First-principles data

- FeGeLiTa [F-43m]: r2SCAN meta-GGA calculated band gap 1.21 eV
- Nb3O6Ti [R-3], Nb 3d5/2 core-level photoemission: r2SCAN+U core-level-to-VBM binding energy difference 204.22 eV
- AlFe6Ga2 [C2/m]: r2SCAN meta-GGA modulus of rigidity 57.0 GPa, Young's modulus 152 GPa, Poisson ratio (ν) 0.34, density 7.39 g/cm³, bulk modulus B 156 GPa, universal anisotropy index A^U 3.5
- Ca4H12Rh3 [Im-3m]: r2SCAN meta-GGA formation energy from the elements -0.67 eV/atom
- Ba2Cu2F12Ga [P-1]: r2SCAN shifted to the HSE06 gap long-wavelength limit of the optical refractive index n_∞ 2.02, electronic dielectric constant 4.07, n at 589 nm 1.60, birefringence in the long-wavelength limit 0.899, Δn(589 nm) 0.349, direct absorption edge (α = 1 μm⁻¹) 0.88 eV
- SrCa2As2 [P-3m1]: HSE06 hybrid DFT calculated band gap 2.16 eV
- SnY2Zn [P2_1/m], (010) surface plane, film 8.4 angstroms in thickness: DFT (PBEsol) surface formation energy 1.20 J/m²
- BaSrNi4Sn2 [P-6m2]: r2SCAN meta-GGA mean interband ε″ (800–2500 nm) 11
- Nd6Zn5 [I4/mmm]: r2SCAN, from the optical spectrum plasma frequency ω_p of the free electrons 3.17 eV
- GaInS3 [P6_1], (0001) in-plane biaxial strain of +1%: DFT (PBEsol) hole conductivity effective mass (directional harmonic mean) 1.685 m₀, strain-induced change in total energy 0.581 meV atom⁻¹, average of the two in-plane principal stresses (tension taken as positive) 0.542 GPa
- Sr2Pd4SnSb3 [P-4m2], neutral Sb vacancy (5-fold site), 30-atom cell, from the pure elements: HSE06 hybrid DFT (remark: doubtful: it includes the strain energy of another functional's geometry) defect formation enthalpy ΔH_f 2.49 eV
- Na10O3Cl4 [I4/mmm]: r2SCAN+SOC valence-band spin-splitting energy 0.00 meV, valence-band spin-splitting coefficient α 0.00 eV Å, spin-splitting energy ΔE (CB) 0.00 meV, SOC-induced spin-splitting parameter α (conduction band) 0.00 eV Å
- Bi2O6ZnZr [R3], Zn_Zr, at the chemical potential limit most favorable to the defect: r2SCAN with HSE06 band edges (remark: further charges may be stable) defect formation energy E^f for a mid-gap Fermi level -0.50 eV
- LiO [P42/mmc], on the lattice of AgO: BLYP DOS within ~0.2 eV of E_F 1.429 states/eV per atom, average Fermi velocity 2.023 10⁵ m/s, direction-averaged ω_p 3.834 eV, intraband plasma energy for polarisation parallel to the basal plane 2.689 eV, c-axis Drude plasma frequency 5.445 eV, product of resistivity and electron mean free path, averaged over directions 10.00 10⁻¹⁶ Ω m²
- geversite (PtSb2): r2SCAN+rVV10, corrected for spin-orbit coupling calculated band gap 0.05 eV [measured: band gap 0.11 eV (single crystal, thermal gap, from intrinsic region 120-300 K, resistivity vs temperature)]
- AgLiTe4Y2 [P2/m]: r2SCAN+rVV10 shifted to the HSE06 gap long-wavelength limit of the optical refractive index n_∞ 2.91, electronic dielectric constant 8.46, n at 589 nm 3.41, birefringence in the long-wavelength limit 0.102, Δn(589 nm) 0.251, direct absorption edge (α = 1 μm⁻¹) 2.36 eV
- Fm-3m CaS(100) on P-43m Cu3TaS4(100): r2SCAN+rVV10 d_min (film–substrate) 2.18 Å
- AgF12Os2 [P-1]: r2SCAN+rVV10 calculated width of the forbidden gap in the insulating spin sub-band 2.49 eV
- Bi2Cl2STe [P3m1]: HSE06+D3 (remark: without LO-TO splitting) highest phonon wavenumber at q = 0 (without LO–TO splitting) 253 cm-1
- Cl4LiTl [C2/m]: r2SCAN+rVV10 shifted to the HSE06 gap long-wavelength limit of the optical refractive index n_∞ 1.93, electronic dielectric constant 3.73, n at 589 nm 2.00, birefringence in the long-wavelength limit 0.130, Δn(589 nm) 0.147, Abbe value 18
- AsSeTm [Pnma]: r2SCAN meta-GGA CIE 1976 lightness 73, colour parameter a* -3, CIE b* 14, C* value in CIELAB color space 15
- Br7FePd [Pc]: r2SCAN+U+rVV10 magnetic moment per atom 0.00 μ_B/atom
- BaYSi4N7 [P63mc]: r2SCAN meta-GGA centre wavenumber of the strongest Raman band 795 cm-1, area percentage of the strongest Raman peak 26, scattering efficiency of the strongest Raman-active phonon 49 ×10⁻⁹ per cm per sr, summed Raman efficiency ΣS_i (all peaks) 190 ×10⁻⁹ per cm per sr, orientationally averaged clamped-ion permittivity 4.88
- HfIrZr [Pnma]: r2SCAN meta-GGA mean atomic volume 20.2 Å³ per atom